DFT results

KFeMo2O8 (space group P-3m1)
functional: r2SCAN+U
effective mass of electrons: 3.30 m₀

Pb2B2O5 (space group P1)
functional: r2SCAN meta-GGA
static dielectric constant κ: 14

defect chalcopyrite ZnAl2Te4, iron-for-zinc substitution, site fraction 1/5
functional: r2SCAN meta-GGA
total magnetization of the cell: 4 Bohr magnetons
largest local spin magnetic moment μ_spin: 3.368 Bohr magnetons

TaN(10-11) (P-62m) on tetragonal BaSrTi2O6(100) [perovskite (110)]
functional: r2SCAN+rVV10
shortest nearest-neighbour distance across the interface: 1.93 Å
interfacial dipole energy: 0.25 eV